First-principles data

Q: What does HSE06 give for Na2TiO3 in C2/m?
A: The unit-cell volume (24 atoms) is 266.2 Å³.

Q: What does MACE-MPA-0 (machine-learned potential) give for Sr2Pb4TeSe5 in C2/m?
A: The unit-cell volume is 759.9 Å³, the number of atoms in the cell is 24 and the volume per atom is 31.66 Å³.